{"compound": "orthorhombic Ba3Fe2Sn7", "space_group": "Cmmm", "method": "r²SCAN", "Ba 5d contribution to N(E_F) in states per eV per Ba atom": 0.36, "Fe 3d contribution to N(E_F) in states per eV per Fe atom": 0.93, "Sn 5s contribution to N(E_F) in states per eV per Sn atom": 0.061, "Sn 5p contribution to N(E_F) in states per eV per Sn atom": 0.42}
{"compound": "orthorhombic Mg3Zn2In", "space_group": "Cmmm", "method": "r²SCAN", "Zn 3d contribution to N(E_F) in states per eV per Zn atom": 0.005, "In 5s contribution to N(E_F) in states per eV per In atom": 0.097, "In 5p contribution to N(E_F) in states per eV per In atom": 0.48}
{"compound": "VFe6Si", "space_group": "P4/mmm", "method": "r²SCAN", "V 3d contribution to N(E_F) in states per eV per V atom": 0.35, "Fe 3d contribution to N(E_F) in states per eV per Fe atom": 0.75, "Si 3p contribution to N(E_F) in states per eV per Si atom": 0.19}
{"compound": "monoclinic Zr6Pd2O", "space_group": "P2_1/c", "method": "r²SCAN", "Zr 4d contribution to N(E_F) in states per eV per Zr atom": 0.78, "Pd 4d contribution to N(E_F) in states per eV per Pd atom": 0.16, "O 2p contribution to N(E_F) in states per eV per O atom": 0.044}
{"compound": "tetragonal Ni5ZnAl2", "space_group": "I4/mmm", "method": "r²SCAN", "Ni 3d contribution to N(E_F) in states per eV per Ni atom": 0.64, "Zn 3d contribution to N(E_F) in states per eV per Zn atom": 0.008, "Al 3p contribution to N(E_F) in states per eV per Al atom": 0.24}
{"compound": "orthorhombic Cu5AuGe", "space_group": "Cmmm", "method": "r²SCAN", "Cu 3d contribution to N(E_F) in states per eV per Cu atom": 0.14, "Au 5d contribution to N(E_F) in states per eV per Au atom": 0.098, "Ge 4s contribution to N(E_F) in states per eV per Ge atom": 0.050, "Ge 4p contribution to N(E_F) in states per eV per Ge atom": 0.79}
{"compound": "rhombohedral Ta4WC5", "space_group": "R-3m", "method": "r²SCAN", "Ta 5d contribution to N(E_F) in states per eV per Ta atom": 0.48, "W 5d contribution to N(E_F) in states per eV per W atom": 0.68, "C 2p contribution to N(E_F) in states per eV per C atom": 0.15}
{"compound": "orthorhombic La2SiP", "space_group": "Cmcm", "method": "r²SCAN+rVV10", "La 5d contribution to N(E_F) in states per eV per La atom": 0.66, "La 4f contribution to N(E_F) in states per eV per La atom": 0.043, "Si 3p contribution to N(E_F) in states per eV per Si atom": 0.13, "P 3p contribution to N(E_F) in states per eV per P atom": 0.049}